{"compound": "ScSe2S", "space_group": "No. 63", "method": "r²SCAN+rVV10", "ratio of absorption cross-section to particle volume for a small sphere suspended in water at wavelengths of 400 to 700 nm [μm²/μm³]": 19, "ratio of absorption cross-section to particle volume for a small sphere suspended in water at wavelengths of 700 to 1350 nm [μm²/μm³]": 0.81}
{"compound": "4H-SiC", "system": "barium replacing silicon (Ba_Si), 2a (0, 0, 0)", "method": "DD-RSH-CAM", "double donor level (+/2+) above E_v [eV]": 0.74, "double donor level (+/2+) below E_c [eV]": 2.62, "donor level (0/+) above E_v [eV]": 1.33, "donor level (0/+) below E_c [eV]": 2.03, "acceptor level (-/0) above E_v [eV]": 1.64, "acceptor level (-/0) below E_c [eV]": 1.72}
{"compound": "KGd(CO3)F2", "space_group": "No. 70", "method": "r2SCAN meta-GGA", "magnetization [T]": 0.77}
{"compound": "In2Al3Sb5", "space_group": "No. 8", "system": "gallium replacing indium (Ga_In), on 1 of 6 sublattice sites", "method": "r²SCAN+SOC", "remark": "doubtful: it includes the strain energy of another functional's geometry", "substitution energy [eV]": 0.04}
{"compound": "Mg2Co2Ge", "space_group": "No. 127", "method": "r2SCAN meta-GGA", "formation energy from the elements [eV/atom]": -0.03}
{"compound": "ScWN3", "space_group": "P21/m", "system": "electrons", "method": "r²SCAN + SOC", "thermoelectric power at 300 K and a carrier density of 1e+18 cm⁻³ [μV K⁻¹]": -465, "thermoelectric power at 300 K and a carrier density of 1e+19 cm⁻³ [μV K⁻¹]": -271, "thermoelectric power at 300 K and a carrier density of 1e+20 cm⁻³ [μV K⁻¹]": -106, "thermoelectric power at 300 K and a carrier density of 1e+21 cm⁻³ [μV K⁻¹]": -53}
{"compound": "Sr2Fe3O3Se2", "space_group": "Pbam", "system": "at 600 K", "method": "r2SCAN meta-GGA", "50% quantile of the κ_L-weighted phonon frequency distribution [cm-1]": 59, "90% quantile of the κ_L-weighted phonon frequency distribution [cm-1]": 230}
{"compound": "Bi3InO6", "space_group": "No. 148", "system": "nitrogen replacing oxygen (N_O), site (0.06, 0.2, 0.39), multiplicity 18, Wyckoff letter f", "method": "r²SCAN with HSE06 band edges", "remark": "further charges may be stable", "number of unpaired spins in charge state +3": 2, "number of unpaired spins in charge state +1": 0.00, "number of unpaired spins in charge state -1": 0.00}
{"compound": "Ba3AsP", "space_group": "No. 14", "method": "r²SCAN+rVV10", "splitting of the top two valence bands [eV]": 0.03}
{"compound": "YAsO4", "space_group": "No. 14", "method": "r2SCAN meta-GGA", "electron effective mass [m_e]": 0.51}
{"compound": "LiV2(PO4)3", "space_group": "P21/c", "method": "r²SCAN+U", "width of the fully spin-polarized energy window below the VBM [eV]": 0.96, "energy separation between the spin-up and spin-down conduction band minima [eV]": 0.85}
{"compound": "Mg2Zn3S4Te", "space_group": "No. 160", "system": "(0001) biaxial strain, ε_∥ = +1.5%, ε_⊥ = 0", "method": "DFT (PBEsol)", "lowest optical-branch frequency at the BZ center (negative for an imaginary mode) [cm-1]": 27.82}
{"compound": "C8H14N2O9Sr", "space_group": "C2/c", "method": "r²SCAN+rVV10", "splitting of the top two valence bands [eV]": 0.03}
{"compound": "Zn2Sn3O8", "space_group": "No. 186", "system": "600 K", "method": "r2SCAN meta-GGA", "cubic anharmonic force as a percentage of the harmonic force at classical thermal displacements": 21, "percentage contribution of four-phonon processes to the scattering of heat-carrying phonons": 14, "100 × κ_C/(κ_P + κ_C)": 16}
{"compound": "MgGaAlO4", "space_group": "No. 91", "method": "r2SCAN meta-GGA", "elastic stiffness C11 [GPa]": 375, "elastic stiffness C12 [GPa]": 91.3, "elastic stiffness C13 [GPa]": 149, "elastic stiffness C33 [GPa]": 316, "elastic stiffness C44 [GPa]": 143, "elastic stiffness C66 [GPa]": 84.0}
{"compound": "InHgGaF6", "space_group": "No. 149", "method": "r2SCAN meta-GGA", "calculated bandgap energy [eV]": 1.29}
{"compound": "TbFeAl2", "space_group": "No. 63", "method": "r2SCAN meta-GGA", "shear modulus [GPa]": 49, "modulus of elasticity in tension [GPa]": 124}
{"compound": "Fr2ZnF5", "space_group": "No. 123", "system": "-2% axial strain in the [110] direction", "method": "HSE06 hybrid DFT", "lowest optical-branch frequency at the BZ center (negative for an imaginary mode) [cm-1]": 40.50}
{"compound": "Li2TiI6", "space_group": "No. 148", "method": "PET-OMAD-S+D3(BJ) (machine-learned potential)", "remark": "without LO-TO splitting", "ω_max(Γ) [cm-1]": 303}
{"compound": "Ta2CN", "space_group": "No. 187", "method": "r2SCAN meta-GGA", "rms Fermi velocity [10⁵ m/s]": 4.42, "unscreened plasma frequency along a [eV]": 5.52, "ω_p (E ∥ b) [eV]": 5.52, "plasma frequency along the c axis [eV]": 2.54}
{"compound": "C3H4CuN3S", "space_group": "No. 14", "method": "HSE06 hybrid DFT", "calculated monolayer bandgap E_g [eV]": 3.03}
{"compound": "Y4GeTe4", "space_group": "No. 12", "system": "600 K", "method": "r²SCAN+rVV10", "upper cut-off frequency enclosing 50% of the integrated spectral thermal conductivity κ(ω) for 100 nm grains [cm-1]": 52, "upper cut-off frequency enclosing 90% of the integrated spectral thermal conductivity κ(ω) for 100 nm grains [cm-1]": 121}
{"compound": "NaCl-type RbBr", "method": "r²SCANh", "θ_D [K]": 140, "experiment": "Debye temperature = 130 K (298 K, from elastic constants)"}
{"compound": "SrIn2O4", "space_group": "No. 62", "method": "r2SCAN meta-GGA", "mean Sr on-site force constant [N/m]": 134, "mean In on-site force constant [N/m]": 253, "mean O on-site force constant [N/m]": 159}